Simulation summary

Task: estimate the DFT-r2SCAN result for MgZrNiPt (F-43m).
Answer: energy above hull 62 meV/atom, cohesive energy 5.13 eV/atom, states at Fermi level 0.45 per eV per atom, unenhanced Sommerfeld coefficient 4.24 mJ/(mol K²), density 9.45 g/cm³ and formation energy with spin-orbit coupling -0.686 eV/atom

Q: What does r2SCAN+rVV10 give for tetragonal Pa2SrCl11 (I4/mcm, tetragonal)?
A: The energy above hull is 88 meV/atom, the cohesive energy is 4.44 eV/atom, the states at Fermi level is 0.80 per eV per atom, the unenhanced Sommerfeld coefficient is 26.3 mJ/(mol K²), the density is 3.36 g/cm³ and the formation energy with spin-orbit coupling is -2.293 eV/atom.

Task: estimate the DFT-r2SCAN result for SrFeCuAs2 (I-4m2).
Answer: energy above hull 0.0 meV/atom, cohesive energy 3.86 eV/atom, states at Fermi level 0.10 per eV per atom, unenhanced Sommerfeld coefficient 1.15 mJ/(mol K²) and density 5.96 g/cm³

Q: What does DFT-r2SCAN give for orthorhombic Al2GaCuRh2Hf3 (Amm2, orthorhombic)?
A: The energy above hull is 16 meV/atom, the cohesive energy is 5.64 eV/atom, the states at Fermi level is 0.24 per eV per atom, the unenhanced Sommerfeld coefficient is 5.04 mJ/(mol K²), the density is 10.4 g/cm³ and the formation energy with spin-orbit coupling is -0.760 eV/atom.

Task: estimate the DFT-r2SCAN result for tetragonal Nb3S (I-42m, tetragonal).
Answer: energy above hull 49 meV/atom, cohesive energy 6.13 eV/atom, states at Fermi level 0.50 per eV per atom, unenhanced Sommerfeld coefficient 4.68 mJ/(mol K²) and density 7.93 g/cm³

Q: What does DFT-r2SCAN give for hexagonal Hf5Ge3B (P6_3/mcm, hexagonal)?
A: The energy above hull is 10 meV/atom, the cohesive energy is 6.32 eV/atom, the states at Fermi level is 0.53 per eV per atom, the unenhanced Sommerfeld coefficient is 11.16 mJ/(mol K²), the density is 12 g/cm³ and the formation energy with spin-orbit coupling is -0.802 eV/atom.

Q: What does DFT-r2SCAN give for Fe4NiPt (Pmmm)?
A: The energy above hull is 61 meV/atom, the cohesive energy is 4.95 eV/atom, the states at Fermi level is 0.57 per eV per atom, the unenhanced Sommerfeld coefficient is 8.10 mJ/(mol K²), the density is 10.57 g/cm³ and the formation energy with spin-orbit coupling is -0.114 eV/atom.

Q: What does DFT-r2SCAN give for orthorhombic W3V3B8 (Pmm2, orthorhombic)?
A: The energy above hull is 22 meV/atom, the cohesive energy is 6.87 eV/atom, the states at Fermi level is 0.32 per eV per atom, the unenhanced Sommerfeld coefficient is 10.6 mJ/(mol K²), the density is 10.33 g/cm³ and the formation energy with spin-orbit coupling is -0.612 eV/atom.

Q: What does DFT-r2SCAN give for tetragonal Rh8Ni (I4/mmm, tetragonal)?
A: The energy above hull is 32 meV/atom, the cohesive energy is 5.32 eV/atom, the states at Fermi level is 1.36 per eV per atom, the unenhanced Sommerfeld coefficient is 28.80 mJ/(mol K²) and the density is 12.13 g/cm³.

Q: What does DFT-r2SCAN give for tetragonal AuCo2Hf3 (P4/mmm, tetragonal)?
A: The energy above hull is 59 meV/atom, the cohesive energy is 5.74 eV/atom, the states at Fermi level is 0.62 per eV per atom, the unenhanced Sommerfeld coefficient is 8.76 mJ/(mol K²), the density is 13.78 g/cm³ and the formation energy with spin-orbit coupling is -0.427 eV/atom.

Task: estimate the DFT-r2SCAN result for tetragonal AuMnHf2 (P4/mmm, tetragonal).
Answer: energy above hull 91 meV/atom, cohesive energy 5.14 eV/atom, states at Fermi level 0.58 per eV per atom, unenhanced Sommerfeld coefficient 5.48 mJ/(mol K²), density 13.66 g/cm³ and formation energy with spin-orbit coupling -0.321 eV/atom

Task: estimate the DFT-r2SCAN result for tetragonal ZnPd6Si (I4/mmm, tetragonal).
Answer: energy above hull 86 meV/atom, cohesive energy 4.24 eV/atom, states at Fermi level 0.46 per eV per atom, unenhanced Sommerfeld coefficient 8.72 mJ/(mol K²) and density 10.66 g/cm³